[DFT-PBEsol] La4 O1 [Pm-3m, cubic], -2.4% isotropic strain within the (110) plane: frequency of the lowest Γ-point optical mode (negative values denote imaginary frequencies) = 75.12 cm^-1
[WC] Ba1 Ga1 Pd1 [P-6m2, hexagonal]: frequency of the lowest Γ-point optical mode (negative values denote imaginary frequencies) = 75.04 cm^-1